Simulation summary

Calculations on CoCu2Al4 (space group R-3m) with HISS (remark: another spin order may be lower) yield a total magnetic moment of 1.88 μB/formula unit.
Calculations on GaNpCl4 (space group R-3m) with r2SCAN+rVV10 yield a total magnetic moment of 4.00 μB/formula unit.
With r2SCAN+rVV10, we obtain for CsCuPtSe5 (space group P21/m) a total magnetic moment of 0.00 μB/formula unit.
Calculations on CaLu2FeO6 (space group R-3) with DFT (PBEsol) (remark: another spin order may be lower) yield a total magnetic moment of 2.0 μB/formula unit.
With r2SCAN+D3(BJ), we obtain for VSn2S4Se2 (space group C2/m) (remark: another spin order may be lower) a total magnetic moment of 1.01 μB/formula unit.
Calculations on MnPtCu2 (space group I4/mmm) with r2SCAN meta-GGA yield a total magnetic moment of 4.35 μB/formula unit.
With r2SCAN meta-GGA, we obtain for TiNb2Bi (space group Ama2) a total magnetic moment of 0.00 μB/formula unit.
Calculations on ScGe2 (space group Cmcm) with r2SCAN+rVV10 yield a total magnetic moment of 0.00 μB/formula unit.
With r2SCAN+rVV10, we obtain for Cs2SnTe4 (space group P-1) a total magnetic moment of 0.00 μB/formula unit.
Calculations on NaAlPo2 (space group I4/mcm) with r2SCAN+rVV10 yield a total magnetic moment of 0.00 μB/formula unit.
Calculations on La2IrO4 (space group C2/m) with r2SCAN meta-GGA (remark: the magnetic order is undecided) yield a total magnetic moment of 0.00 μB/formula unit.
With r2SCAN+U, we obtain for Li5Co5Fe2Al2O14 (space group P2/m) a total magnetic moment of 0.00 μB/formula unit.